DFT results

formula & space group & system & theory & remark & result \\
\hline
ordered MnSe0.2Te0.8 & I-4m2 & lattice fixed to that of Cd5SeTe4 & r2SCAN & - & bulk elastic modulus 30 GPa \\
RhCaPN & P4/nmm & - & r2SCAN & - & worst-axis resistivity scaling figure of merit ρ0 × λ 41.1 ×10⁻¹⁶ Ω m² \\
FeMn2TaC & P4/mmm & - & r2SCAN & - & net spin moment 0.06 μB/atom \\
Ni4AgNb & F-43m & - & PET-OMat-S (machine-learned potential) & - & longitudinal acoustic velocity (polycrystalline average) 5.700 km s⁻¹; transverse elastic wave velocity in the polycrystal 3.079 km s⁻¹; Debye temperature from elastic constants 437.8 K \\
Cm2PN4 & Pnma & - & r2SCAN & - & absolute local spin moment on curium including SOC 6.08 μB; N spin moment magnitude (with SOC) 0.13 μB; spin contribution to the total magnetic moment with SOC 12.66 μB per formula unit \\
TiCaN2 & Pmmn & evaluated at temperature T = 600 K & r2SCAN & - & lattice thermal conductivity κL 4.2 W m-1 K-1; lattice thermal conductivity κl in the absence of isotopic disorder 4.2 W m-1 K-1; lattice thermal conductivity including grain-boundary scattering (100 nm grains) 3.7 W m-1 K-1; phonon thermal diffusivity Dph 1.5 mm²/s; constant-volume heat capacity 2.86 MJ/(m³ K); heat-capacity-weighted anharmonic linewidth-to-frequency ratio in percent 6.2 \\
Kr & P63/mmc & under 1 GPa pressure & LDA & - & mh* (harmonic average over directions) 1.276 m_e \\
BiMnMg14 & Amm2 & - & r2SCAN & - & n(Mn 3d) per atom summed over filled states 5.6; EF-referenced center of mass of the occupied Mn 3d partial DOS -3.68 eV; n(Bi 6s) per atom summed over filled states 1.9; EF-referenced center of mass of the occupied Bi 6s partial DOS -11.59 eV; n(Bi 6p) per atom summed over filled states 4.6; EF-referenced center of mass of the occupied Bi 6p partial DOS -3.51 eV \\
TaHfMn2O8 & Cmmm & - & r2SCAN+U & - & 3d-projected local density of states at the Fermi level per eV per manganese atom 0.43; 5d-projected local density of states at the Fermi level per eV per hafnium atom 0.043; 5d-projected local density of states at the Fermi level per eV per tantalum atom 0.070; 2p-projected local density of states at the Fermi level per eV per oxygen atom 0.085 \\
Al6NiGe2 & P-62m & - & r2SCAN & elastically unstable & ρ_calc 4.25 g cm⁻³ \\
hexagonal InFeO3 & - & evaluated at temperature T = 300 K & r2SCAN+U & - & a-axis lattice thermal conductivity of a single 100 nm grain 13 W m-1 K-1; b-axis κph within one 100 nm crystallite 13 W m-1 K-1; κL ∥ c (within one 100 nm grain) 8.7 W m-1 K-1 \\
Ir2La2GeSi & P4mm & - & PET-MAD-S 1.6 (machine-learned potential) & - & V/N 22.1 Å^3/atom \\